I1 S1 Sb1 (space group P3m1, trigonal) | r2SCAN+rVV10 | cell volume 92.58 Å³ | number of atoms in the cell 3
Br3 Cl5 Nb2 (space group P1, triclinic) | PBE+D3(BJ) | cell volume 262.5 Å³ | number of formula units Z 1
Ag1 Cu1 La2 Si2 (space group P-6m2, hexagonal) | PBE+D3 | cell volume 133.4 Å³ | number of atoms in the cell 6
ordered Cd0.4Zn0.6Se0.6Te0.4 (space group R3m, rhombohedral) | vdW-DF-cx | cell volume (hexagonal axes, 30 atoms) 840.7 Å³
Nb1 P3 Ta2 (space group Amm2, orthorhombic) | r2SCAN+rVV10+SOC | cell volume 189.0 Å³ | number of atoms in the cell 12
Sc2MoAl5 (space group I4mm) | DFT (PBEsol) | cell volume (Z = 2) 268.6 Å³ | volume per atom 16.79 Å³
Li4Sn2Se3STe2 (space group P1) | r2SCAN0 | cell volume 323.8 Å³ | number of formula units Z 1
Cu1 F4 In1 (space group Cmmm, orthorhombic) | DFT (PBE) | cell volume (12 atoms) 176.1 Å³
InGa4BSb6 (space group P3m1) | r2SCAN+D3(BJ) | cell volume 331.4 Å³ | number of formula units Z 1
InAl6P7 (space group R3m) | GFN1-xTB (tight binding) | cell volume (hexagonal axes, 42 atoms) 932.4 Å³
Co1 Cu2 (space group P21/m, monoclinic) | DFT (PBEsol) (remark: not the ground state) | cell volume 65.80 Å³ | number of formula units Z 2
ordered Hg0.2Zn0.8S0.6Te0.4 (space group Imm2, orthorhombic) | HSE06 hybrid DFT | cell volume 489.3 Å³ | number of atoms in the cell 20
rock-salt InN (space group Fm-3m, cubic) | optB88-vdW | cell volume (Z = 4) 106.2 Å³
InTe (space group Fm-3m) | r2SCAN meta-GGA | cell volume 241.8 Å³ | number of atoms in the cell 8
Cu2 O2 S1 Se1 Y2 (space group Imma, orthorhombic) | r2SCAN meta-GGA | cell volume (Z = 4) 504.8 Å³
NaCl-type NpSe | DFT (PBEsol) | cell volume (Z = 4) 184.2 Å³